First-principles data

r²SCAN+rVV10 predicts that VOF (Pmmn) has a unit cell volume (6 atoms) of 64.26 Å³.
DFT-LDA gives MgCd2S2Se (Imm2) a unit cell volume of 297.7 Å³, a number of formula units Z of 2 and a volume per atom of 24.81 Å³.
DFT-LDA gives NbMoAl2 (P4mm) a unit cell volume of 63.09 Å³, a number of formula units Z of 1 and a volume per atom of 15.77 Å³.
PET-OMAD-S (machine-learned potential) gives AgCd5 (P4/mmm) a unit cell volume of 118.6 Å³, a number of atoms in the cell of 6 and a volume per atom of 19.77 Å³.
PET-MAD-S 1.6 (machine-learned potential) predicts that ordered Rb0.8K0.2H (R-3m) has a unit cell volume (hexagonal axes, 30 atoms) of 773.3 Å³.
r2SCAN meta-GGA gives Ca3IrC4 (Immm) a unit cell volume of 231.4 Å³ and a number of formula units Z of 2.
PET-OMat-S (machine-learned potential) predicts that FeCuBC (Amm2) (remark: not the ground state) has a unit cell volume (8 atoms) of 67.74 Å³.
LAK predicts that HfTi2O (Cmmm) has a unit cell volume (Z = 2) of 120.4 Å³ and a volume per atom of 15.05 Å³.
r2SCAN meta-GGA predicts that DyAl2C2 (P-3m1) has a unit cell volume (5 atoms) of 63.65 Å³.
r2SCAN meta-GGA gives MgSnSi4O10 (P4/ncc) a unit cell volume of 818.6 Å³, a number of atoms in the cell of 64 and a volume per atom of 12.79 Å³.
PET-OMAD-S (machine-learned potential) predicts that ordered Zr2ZnIn0.25Ga0.75 (Immm) has a unit cell volume of 586.4 Å³ and a number of atoms in the cell of 32.
DFT (PBE) predicts that CaNbO2S (P4/mmm) has a unit cell volume (Z = 1) of 80.96 Å³.
PET-MAD-S 1.6 (machine-learned potential) gives gamma-MoC a unit cell volume of 20.78 Å³, a number of formula units Z of 1 and a volume per atom of 10.39 Å³.
SevenNet-0 (machine-learned potential) gives KLi2Bi (Pmmn) a unit cell volume (8 atoms) of 232.0 Å³.
r2SCAN meta-GGA predicts that HfRhAuZn (I-4m2) has a unit cell volume (8 atoms) of 128.3 Å³.
r2SCAN meta-GGA gives TiNb2O3 (P4/mmm) a unit cell volume (Z = 1) of 72.30 Å³.
PET-OMAD-S (machine-learned potential) predicts that TaNb2W2Mo (Amm2) has a unit cell volume of 197.7 Å³ and a number of formula units Z of 2.
HSE06+D3 predicts that Li2Ba2SiH2 (P-3m1) has a unit cell volume of 141.3 Å³ and a number of formula units Z of 1.
DFT (PBEsol) gives SrGeZnSb2 (Cmc2_1) a unit cell volume (Z = 4) of 526.2 Å³.
PET-MAD-S 1.6 (machine-learned potential) predicts that Mg5Au (R32) has a unit cell volume (hexagonal axes, Z = 3) of 365.3 Å³ and a volume per atom of 20.29 Å³.
r2SCAN meta-GGA predicts that Tb3Pd3Ga8 (Immm) has a unit cell volume of 504.8 Å³ and a number of formula units Z of 2.
r2SCAN meta-GGA predicts that RbTiF3 (Pm-3m) has a unit cell volume of 76.35 Å³ and a number of atoms in the cell of 5.
MACE-MPA-0 (machine-learned potential) predicts that RbKAuAs (P2_1/m) has a unit cell volume of 258.9 Å³ and a number of formula units Z of 2.
r2SCAN meta-GGA predicts that Sr2MgAg2 (C2/c) has a unit cell volume (Z = 4) of 588.6 Å³.